Computed values

Calculations on ordered SrAu$_2$Ga$_{1.5}$Al$_{0.5}$ (space group P$\bar{4}$m2, No. 115) with r2SCAN meta-GGA yield a bulk modulus of 79 GPa.
Calculations on Fe$_3$CoRh$_4$As$_8$ (space group Cm, No. 8) with r2SCAN meta-GGA yield a density of 8.923 g/cm³, a mean distance to the nearest neighbour of 2.378 Å, a lattice constant a of 10.80 Å, a lattice constant b of 7.093 Å, a lattice constant c of 8.077 Å and a β of the conventional cell of 131.9 °.
With r2SCAN+rVV10 with HSE06 band edges, we obtain for the point defect V$_\text{Ba}$ in barium hexathiohypodiphosphate (space group P2$_1$/c, No. 14) (at the chemical potential limit most favorable to the defect) a formation energy with Fermi level in mid gap of 0.01 eV.
With WC, we obtain for the BaScTe$_3$(110) surface (space group C2/m, No. 12) (d$_{slab}$ = 11.0 Å) a calculated smallest direct gap of 1.258 eV.
With r2SCAN meta-GGA, we obtain for the O 1s photoelectron line of infinite-layer CaCuO$_2$ (reference: IrO2, in space group 136) a binding energy from the valence band top of 528.69 eV, a binding energy shift of -1.31 eV, an initial state part of the shift of -2.23 eV and a screening part of the shift of 0.92 eV.
Calculations on ordered TiIn$_{0.5}$Ga$_{0.5}$ (space group P4/mmm, No. 123) with PET-OMat-S (machine-learned potential) yield a volume of 17.5 Å³ per atom.
Calculations on C$_7$H$_8$O$_2$Te (space group P$\bar{1}$, No. 2) with HSE06+D3 yield a volume of 11.0 Å³ per atom.
With r2SCAN meta-GGA, we obtain for NbIr$_3$Ga$_2$ (space group P4/mmm, No. 123) an absorption of a small sphere in water (400 to 700 nm) of 12 μm²/μm³ and an absorption of a small sphere in water (700 to 1350 nm) of 6.9 μm²/μm³.